Computed values

Q: What does r2SCAN give for the B_Al–H_i complex in AlN (aluminum nitride)?
A: The metastable transition level above valence band (+1/0) is 3.72 eV and the metastable transition level above valence band (0/-1) is 2.94 eV.

Q: What does HSE06 give for the S_O–Si_Ga complex in monoclinic gallium(III) oxide (remark: S_O–Si_Ga(+5) has rearranged away from the named sites; S_O–Si_Ga(+5) may not be converged; the host may rearrange around S_O–Si_Ga(+5))?
A: The metastable transition level above valence band (+5/+4) is 1.61 eV and the metastable transition level below conduction band (+5/+4) is 2.58 eV.

Task: estimate the HSE06 result for the S_O–Si_Hf complex in monoclinic hafnia (space group P2_1/c) (remark: some electrons of S_O–Si_Hf(-2) may be the host's own; a level of S_O–Si_Hf may be missing).
Answer: metastable transition level above valence band (-1/-2) 5.27 eV and metastable transition level below conduction band (-1/-2) 0.41 eV

Task: estimate the r2SCAN result for a vacancy of Zn next to a vacancy of Zn in ZnTe (space group F-43m) (remark: the host may rearrange around v_Zn–v_Zn(0); v_Zn–v_Zn can rearrange into a lower defect).
Answer: metastable transition level above valence band (0/-1) 0.14 eV

Q: What does HSE06 give for In on Cd's site next to a vacancy of Te in zinc-blende CdTe (space group F-43m)?
A: The metastable transition level above valence band (+3/+2) is 0.46 eV, the metastable transition level below conduction band (+3/+2) is 1.05 eV, the metastable transition level above valence band (+2/+1) is 0.26 eV, the metastable transition level below conduction band (+2/+1) is 1.26 eV, the metastable transition level above valence band (0/-1) is 1.17 eV and the metastable transition level below conduction band (0/-1) is 0.35 eV.

Task: estimate the HSE06 result for the Va_Hf–Va_O complex in HfSiO4 (hafnium orthosilicate) (space group I4_1/amd) (remark: the host may rearrange around v_Hf–v_O(+2)).
Answer: metastable transition level above valence band (+2/+1) 1.29 eV and metastable transition level below conduction band (+2/+1) 5.95 eV

Task: estimate the PBE0 result for Sr on Zr's site in monoclinic ZrO2 (space group P21/c) (remark: the host may rearrange around Sr_Zr(0)).
Answer: metastable transition level above valence band (+1/0) 0.54 eV and metastable transition level above valence band (0/-1) 1.90 eV

Q: What does HSE06 give for a N_O center in cubic yttria?
A: The metastable transition level above valence band (+1/0) is 1.49 eV and the metastable transition level below conduction band (+1/0) is 4.17 eV.

Task: estimate the HSE06 result for the Au_Si–Si_i complex in Si (silicon) (remark: Au_Si–Si_i(+1) has rearranged away from the named sites; Au_Si–Si_i(0) has rearranged away from the named sites).
Answer: metastable transition level above valence band (+1/0) 0.95 eV and metastable transition level below conduction band (+1/0) 0.19 eV

Task: estimate the r2SCAN result for the In_Ga–Va_As complex in GaAs (gallium(III) arsenide).
Answer: metastable transition level above valence band (+1/0) 0.55 eV and metastable transition level above valence band (0/-1) 0.67 eV

Q: What does HSE06 give for the La_Zr–H_i complex in ZrSiO4 (zirconium orthosilicate) (space group I4_1/amd)?
A: The metastable transition level above valence band (-1/-2) is 3.95 eV and the metastable transition level below conduction band (-1/-2) is 2.50 eV.

Task: estimate the r2SCAN result for the C_N–P_Si complex in β-silicon nitride (space group P6_3/m).
Answer: metastable transition level above valence band (0/-1) 4.69 eV and metastable transition level above valence band (-1/-2) 3.55 eV

Q: What does r2SCAN give for the Va_In–H_i complex in bixbyite indium(III) oxide (remark: the host may rearrange around v_In–H_i(+1))?
A: The metastable transition level above valence band (+1/0) is 0.92 eV.

Task: estimate the r2SCAN result for the F_N–F_N complex in GaN (gallium(III) nitride).
Answer: metastable transition level above valence band (+4/+3) 0.89 eV, metastable transition level above valence band (+3/+2) 0.56 eV, metastable transition level above valence band (+2/+1) 2.15 eV and metastable transition level above valence band (+1/0) 1.79 eV

Task: estimate the r2SCAN result for the As_Si–As_Si complex in α-quartz silicon dioxide (remark: the host may rearrange around As_Si–As_Si(-2)).
Answer: metastable transition level above valence band (-1/-2) 3.98 eV

Q: What does HSE06 give for the Va_O–H_i complex in wurtzite beryllia (remark: the atom fills the vacancy)?
A: The metastable transition level above valence band (+1/0) is 7.39 eV and the metastable transition level below conduction band (+1/0) is 2.18 eV.